Computed values

With r2SCAN, we obtain for Li4UO5 [I4/m] an EFG V_zz (Li) of -0.05 ×10²¹ V/m², a Li-site field-gradient asymmetry parameter of 0.95, an abs(C_Q) for Li of 0.048 MHz, a highest nuclear quadrupole resonance frequency of lithium of 0.027 MHz, an EFG V_zz (U) of -7.71 ×10²¹ V/m² and a U-site field-gradient asymmetry parameter of 0.00.

With r2SCAN, we obtain for PdSb2O6 [P42/mnm] an EFG V_zz (Sb) of -3.70 ×10²¹ V/m², a Sb-site field-gradient asymmetry parameter of 0.04, an abs(C_Q) for Sb of 48.6 MHz and a highest nuclear quadrupole resonance frequency of antimony of 14.6 MHz.

With r2SCAN, we obtain for Ti2NiB2 [P4/mbm] an EFG V_zz (Ti) of -2.57 ×10²¹ V/m², a Ti-site field-gradient asymmetry parameter of 0.07, an abs(C_Q) for Ti of 15.3 MHz, a highest nuclear quadrupole resonance frequency of titanium of 3.28 MHz, an EFG V_zz (Ni) of -6.31 ×10²¹ V/m² and a Ni-site field-gradient asymmetry parameter of 0.00.

With r2SCAN+rVV10, we obtain for K3GeSe3 [C2/m] an EFG V_zz (Ge) of -4.12 ×10²¹ V/m², a Ge-site field-gradient asymmetry parameter of 0.06, an abs(C_Q) for Ge of 19.5 MHz and a highest nuclear quadrupole resonance frequency of germanium of 3.25 MHz.

With r2SCAN, we obtain for NbSb3(PO4)6 [R3] an EFG V_zz (Nb) of 3.30 ×10²¹ V/m², a Nb-site field-gradient asymmetry parameter of 0.00, an abs(C_Q) for Nb of 25.5 MHz and a highest nuclear quadrupole resonance frequency of niobium of 4.25 MHz.

Calculations on Sr3C3Te [P-6m2] with r2SCAN yield an EFG V_zz (Te) of 10.4 ×10²¹ V/m² and a Te-site field-gradient asymmetry parameter of 0.00.

Calculations on CoNiPt [Imm2] with r2SCAN yield an EFG V_zz (Co) of -3.25 ×10²¹ V/m², a Co-site field-gradient asymmetry parameter of 0.06, an abs(C_Q) for Co of 33.0 MHz, a highest nuclear quadrupole resonance frequency of cobalt of 7.08 MHz and an EFG V_zz (Ni) of 2.18 ×10²¹ V/m².

Calculations on BaZn2P2 [P-3m1] with r2SCAN yield an EFG V_zz (Ba) of -7.95 ×10²¹ V/m², a Ba-site field-gradient asymmetry parameter of 0.00, an abs(C_Q) for Ba of 45.4 MHz, a highest nuclear quadrupole resonance frequency of barium of 22.7 MHz, an EFG V_zz (Zn) of 0.78 ×10²¹ V/m² and a Zn-site field-gradient asymmetry parameter of 0.00.

Calculations on Ac6CrSi2S14 [P1] with r2SCAN+rVV10 yield an EFG V_zz (Cr) of -5.13 ×10²¹ V/m², a Cr-site field-gradient asymmetry parameter of 0.05, an abs(C_Q) for Cr of 18.6 MHz and a highest nuclear quadrupole resonance frequency of chromium of 9.30 MHz.

Calculations on Ti4Nb4Al [Fmmm] with r2SCAN yield an EFG V_zz (Nb) of -2.13 ×10²¹ V/m², a Nb-site field-gradient asymmetry parameter of 0.61, an abs(C_Q) for Nb of 16.5 MHz, a highest nuclear quadrupole resonance frequency of niobium of 2.66 MHz, an EFG V_zz (Al) of 0.20 ×10²¹ V/m² and an Al-site field-gradient asymmetry parameter of 0.06.

With r2SCAN+rVV10, we obtain for Y2Sc4Se9 [P-3c1] an EFG V_zz (Y) of 0.76 ×10²¹ V/m² and an Y-site field-gradient asymmetry parameter of 0.00.

Calculations on LaCu2As2O4Se2 [C2/m] with r2SCAN yield an EFG V_zz (O) of 8.17 ×10²¹ V/m², an O-site field-gradient asymmetry parameter of 0.59, an abs(C_Q) for O of 5.06 MHz, a highest nuclear quadrupole resonance frequency of oxygen of 1.43 MHz, an EFG V_zz (Se) of 2.34 ×10²¹ V/m² and a Se-site field-gradient asymmetry parameter of 0.79.